Computed values

formula  symmetry  system  theory  remark  surface energy σ [J/m^2]
Pt2In3  P-3m1  (0001) surface, 11.1 Å film  DFT (r2SCAN)  -  1.00
Zn2Pd2Ca(100) surface  I4/mmm  d_slab = 6.1 Å  hybrid DFT (HSE06)  doubtful: it includes the strain energy of another functional's geometry  1.00
CaSr2TeO6(10-1) surface  P21/c  O-terminated, with O and O beneath  DFT (r2SCAN)  -  1.44
GaMgTlF6(211) surface  Imma  -  DFT (r2SCAN)  -  0.60
HfNi8  I4/mmm  (110) surface, 10.7 Å film  vdW-DF-C09  doubtful: it includes the strain energy of another functional's geometry  3.03
Y2LiSi2(310) surface  P4/mbm  -  DFT (r2SCAN)  -  1.25
Th3GeSi(120) surface  Cmmm  -  DFT (r2SCAN)  -  1.37
Ag2HgGeS4  Pc  (011) surface  r2SCAN+rVV10  -  0.36